Within r2SCAN, WC-type molybdenum monocarbide is found to have a superconducting Tc for a Coulomb pseudopotential of 0.10 of 0.00 K and a superconducting Tc for a Coulomb pseudopotential of 0.16 of 0.00 K.
Within r2SCAN, TiW4Cr (space group C2/m) is found to have an interband contribution to ε2 at 0.5 eV of 71, an interband contribution to ε2 at 0.75 eV of 51, an interband contribution to ε2 at 1 eV of 54, an interband contribution to ε2 at 1.25 eV of 40, an interband contribution to ε2 at 1.5 eV of 32 and an interband contribution to ε2 at 2 eV of 26.
Within a learned potential, harmonic, on a structure that the potential relaxed and DFT didn't, BaGa5Si3 (space group P21/m) is found to have a lowest Γ-point optical phonon frequency from a machine-learned potential (negative if imaginary) of 18 cm^-1, a highest Γ-point phonon frequency without LO-TO splitting (machine-learning potential) of 525 cm^-1, a MLIP-predicted frequency of the softest cell-doubling mode (negative for an unstable mode) of 12 cm^-1, a most negative phonon frequency (MLIP, 0 if no imaginary modes) of 0 cm^-1, an upper limit of the phonon spectrum predicted by an ML potential of 525 cm^-1 and an average phonon frequency from a machine-learning interatomic potential of 195 cm^-1.
Within r2SCAN+D3(BJ)-ATM, HfZrSe2Te2 (space group Cm) (-3% biaxial strain in the (100) plane) is found to have a calculated VBM–CBM gap of 0.0 eV.
NaLi2AcP2 (space group P-3m1) ((0001)-plane biaxial strain: -1.5%) was studied in PBEsol, where its calculated direct band gap equals 1.037 eV.
cesium tin fluoride (space group R3c) was studied in LAK, where its conduction-band effective mass equals 0.69 m0.
Within r2SCAN, ZnIn4P4Se (space group R3m) (with the lattice vectors of ZnIn4P4S) is found to have a hole effective mass (harmonic mean over directions) of 0.227 m0.
Ge3Cl8 (space group F-43c) (at 2 GPa) was studied in PBEsol+D3(BJ), where its conduction-band effective mass equals 1.54 m0.